Calculated properties

## BiPb₂Ba₃O₉ (#2)
r²SCAN results
ρ × λ (worst axis): 62.1 ×10⁻¹⁶ Ω m²

## InPt₂Ca₆ (#71)
r²SCAN results
ρ × λ (worst axis): 56.9 ×10⁻¹⁶ Ω m²
charge-current spin polarization Pj: -15 %

## Pt₄LaBa₅ (#12)
r²SCAN results
ρ × λ (worst axis): 42.7 ×10⁻¹⁶ Ω m²

## Cu₂Pt₇ (#162)
r²SCAN results
ρ × λ (worst axis): 8.11 ×10⁻¹⁶ Ω m²